With r2SCAN, we obtain for MoMn2N3 [P6_3/mmc, hexagonal] a cell volume V (Z = 2) of 116.9 Å³.

With MACE-MPA-0 (machine-learned potential), we obtain for HfAg2Rb2Se4 [C222, orthorhombic] a cell volume V of 569.3 Å³ and a number of formula units Z of 2.